First-principles data

MgNi2B2 [Cmmm] by r²SCAN -> energy of formation -0.20 eV per atom
K$_{4}$CaMo$_{2}$S$_{6}$ [C2, No. 5] by r²SCAN -> energy of formation -1.32 eV per atom
ordered K$_{0.25}$Li$_{0.75}$I [Pm$\bar{3}$m, No. 221] by PET-OMAD-S (machine-learned potential) -> energy of formation -1.31 eV per atom
NaMn2AsSe [P3m1] by r²SCAN -> energy of formation -0.79 eV per atom